| Formula | Symmetry | Method | Remark | Result | measured |
|---|---|---|---|---|---|
| TaSbO4 | P-1 | r2SCAN | - | density ρ 7.33 g/cm^3; E_compound − E_competing phases 46 meV/atom; cohesion energy 5.99 eV/atom | TaSbO4 (stibiotantalite, Pna21): density 7.5 g/cm³ |
| amorphous hafnium silicon tantalum oxide (Hf₀.₅Si₀.₄₅Ta₀.₀₅O₂.₀₂₅) | - | r²SCAN+rVV10 | a learned potential made the glass | density ρ 5.87 g/cm^3 | - |
| InGaZr2Te2 | P-4m2 | r2SCAN | - | density ρ 7.45 g/cm^3; E_compound − E_competing phases 72 meV/atom; cohesion energy 4.26 eV/atom; electronic density of states at the Fermi level N(E_F) 0.45 per eV per atom | - |
| B2 ScCo | - | r2SCAN | - | density ρ 5.58 g/cm^3; E_compound − E_competing phases -77 meV/atom; cohesion energy 4.67 eV/atom; electronic density of states at the Fermi level N(E_F) 0.28 per eV per atom | - |